First-principles data

r2SCAN+rVV10 gives Mn2SnSeS3 (Amm2) a conduction-band effective mass of 0.43 m0.

optB88-vdW predicts that AlSb (aluminium antimonide) (remark: doubtful) has a conduction-band effective mass of 0.17 m0. When it is measured, the electron mass is 0.3 m_e (mean value).